We ran DFT-r2SCAN on the (001) surface of Mo2Cr3C2 (molybdenum chromium carbide) [C2/m] (outermost layer half a plane of Cr, subsurface Mo) and found that its surface formation energy is 2.85 J/m2. When the (100) surface of intermetallic La2Mg4RhIr [Amm2] (outermost layer Mg, subsurface LaIr and, on the other side, outermost layer Mg, subsurface LaRh) is calculated with DFT-r2SCAN, the surface energy γ̄ (mean of top and bottom surfaces) is 0.90 J/m2 and the mean direction-averaged surface stress (tensile positive) is 1.2 N/m. We ran r²SCAN+rVV10 shifted to the HSE06 gap on CeAgTeS [R-3m] and found that its long-wavelength refractive index is 2.57, its optical permittivity ε_opt is 6.58, its RI at 589 nm is 2.72, its optical birefringence (λ → ∞) is 0.024, its birefringence (λ = 589 nm) is 0.026 and its photon energy hν at the 1 per micron onset of direct absorption is 2.64 eV. When intermetallic Y3Tl [Pm-3m] ((111)-plane biaxial strain: +1.5%, cell clamped out of plane) is calculated with DFT (LDA) (remark: without LO-TO splitting), the maximum zone-center phonon frequency (no LO-TO splitting) is 174 1/cm. We ran DFT-HSE06 on a C-on-O substitution (C_O) in a-Y40O60 (site average) (remark: this method missed its lab check; a learned potential made the glass) and found that its vertical transition level (+2 → +1) relative to the valence band maximum is 4.07 eV, its EC − Et, vertical transition +2 → +1 is 1.13 eV, its vertical transition level (+1 → +2) relative to the valence band maximum is 1.63 eV, its EC − Et, vertical transition +1 → +2 is 3.57 eV, its vertical transition level (+1 → 0) relative to the valence band maximum is 4.59 eV and its EC − Et, vertical transition +1 → 0 is 0.61 eV. When HfVTe4 [P2/m] is calculated with r²SCAN+rVV10, the modulus of the vanadium nuclear quadrupole coupling e²Qq/h is 4.34 MHz and the highest NQR transition frequency for V is 0.832 MHz. When C diffusing interstitially in bulk 2H-tungsten disulfide [P63/mmc] (q=0) is calculated with DFT-r2SCAN, the E_mig within the (0 0 1) plane is 2.63 eV and the upper bound to the energy barrier for migration in three dimensions is 3.15 eV. When TlCuHfSe3 (thallium copper hafnium selenide) [Cmcm] is calculated with HSE06 + spin-orbit coupling, the undoped Seebeck coefficient α at 600 K (scattering rate ∝ DOS) is 666 uV/K and the undoped Seebeck coefficient α at 900 K (scattering rate ∝ DOS) is 464 uV/K. When YNiRuP2 (yttrium nickel ruthenium phosphide) [I-4m2] is calculated with DFT-r2SCAN, the EFG Vzz (Y) is -2.20 ×10²¹ V/m², the EFG asymmetry parameter η at the Y site is 0.00, the EFG Vzz (Ni) is -0.74 ×10²¹ V/m², the EFG asymmetry parameter η at the Ni site is 0.00, the modulus of the nickel nuclear quadrupole coupling e²Qq/h is 2.90 MHz and the highest NQR transition frequency for Ni is 1.45 MHz. We ran r²SCAN+rVV10 on Cu3SbTe4 [I-42m] and found that its real part of the dielectric function at 633 nm is 10 and its absorptive part ε2 of the complex permittivity for 633 nm light is 12. We ran SevenNet-0 (machine-learned potential) on Mn3HgS2Se2 [R3m] and found that its lowest zone-centre optic mode frequency (negative when imaginary) is 25.54 1/cm. When CsYS4 (cesium yttrium sulfide) [P4/nbm] is calculated with r²SCAN+rVV10, the CBM effective mass is 0.62 m₀. When the (021) surface of HfTi2O [Cmmm] (ending in Ti over HfO) is calculated with DFT-r2SCAN, the work function Φ is 3.79 eV. We ran DFT-r2SCAN on intermetallic HfGa12 [Im-3] and found that its unscreened Drude plasma frequency ħω_p is 5.69 eV, its lowest-energy plasmon is 14.13 eV, its quasi-static Q_LSPR (−ε1/ε2) at 633 nm is 0.97, its solar-weighted absorptance of an optically thick sample is 19 %, its T_vis of a 10 nm film is 8 % and its mean imaginary dielectric constant ε₂ due to interband transitions at wavelengths of 800 to 2500 nm is 107. We ran DFT-r2SCAN on Zr5CBi3 [P63/mcm] and found that its unscreened Drude plasma frequency ħω_p is 2.39 eV, its minimum Drude plasma frequency over polarization directions is 1.74 eV, its lowest-energy plasmon is 17.43 eV, its solar-weighted absorptance of an optically thick sample is 46 %, its T_vis of a 10 nm film is 22 % and its hyperbolic bandwidth is 0.00 eV. When USnCl6 [P-31c] is calculated with r²SCAN+U, the hull distance is 27 meV atom⁻¹ and the density ρ is 3.84 g/cm³.